compound & space group & method & remark & excess enthalpy over a mechanical mixture of Pm-3m Pd3CuO and Pm-3m Co3CuO [meV atom⁻¹] \\
\hline
Co2PdCuO & P4/mmm & LDA (VWN) & doubtful: it includes the strain energy of another functional's geometry & 31.74 \\